With r2SCAN+U, we obtain for Li2Fe3P4O14 [P2_1/c] a Pugh's ratio B/G of 1.96, a longitudinal wave velocity of 6.30 km s⁻¹, a transverse acoustic velocity of 3.47 km s⁻¹, a mean acoustic wave velocity of 3.87 km s⁻¹, a Debye temperature of 515 K and a minimum lattice thermal conductivity of 1.5 W/m·K.
Calculations on Co6MnTi5 [Cmmm] with r2SCAN (remark: metallic, and in good metals electrons carry most of the heat) yield a Pugh's ratio B/G of 1.72, a longitudinal wave velocity of 6.50 km s⁻¹, a transverse acoustic velocity of 3.72 km s⁻¹, a mean acoustic wave velocity of 4.13 km s⁻¹, a Debye temperature of 522 K and a minimum lattice thermal conductivity of 1.4 W/m·K.
With r2SCAN, we obtain for BeY2O4 [Pnma] a Pugh's ratio B/G of 1.84, a longitudinal wave velocity of 6.67 km s⁻¹, a transverse acoustic velocity of 3.75 km s⁻¹, a mean acoustic wave velocity of 4.17 km s⁻¹, a Debye temperature of 528 K and a minimum lattice thermal conductivity of 1.4 W/m·K.
Calculations on Zn4Ru2La3 [C2/m] with r2SCAN (remark: metallic, and in good metals electrons carry most of the heat) yield a Pugh's ratio B/G of 3.37, a longitudinal wave velocity of 3.52 km s⁻¹, a transverse acoustic velocity of 1.62 km s⁻¹, a mean acoustic wave velocity of 1.83 km s⁻¹, a Debye temperature of 194 K and a minimum lattice thermal conductivity of 0.48 W/m·K.